Formula; Symmetry; Method; Result
Ca2InBi4; I4/mmm; r²SCAN+rVV10; "quadrupole coupling size (In) 76.2 MHz; highest NQR line (In) 12.7 MHz; field gradient Vzz (Bi) -66.9 ×10²¹ V/m²; field gradient's asymmetry (Bi) 0.77; quadrupole coupling size (Bi) 683 MHz; highest NQR line (Bi) 108 MHz"
LiSr3OsO6; R-3c; r2SCAN meta-GGA; "quadrupole coupling size (Sr) 32.2 MHz; highest NQR line (Sr) 4.96 MHz; field gradient Vzz (O) 5.46 ×10²¹ V/m²; field gradient's asymmetry (O) 0.07; quadrupole coupling size (O) 3.38 MHz; highest NQR line (O) 1.01 MHz"